First-principles data

## orthorhombic Ba2SiO4 (Pnma), Ni on Si's site
DFT-HSE06 results
transition level above valence band (+1/0): 0.74 eV
transition level below conduction band (+1/0): 5.68 eV
transition level above valence band (0/-1): 1.63 eV
transition level below conduction band (0/-1): 4.79 eV
transition level above valence band (-1/-2): 3.59 eV
transition level below conduction band (-1/-2): 2.83 eV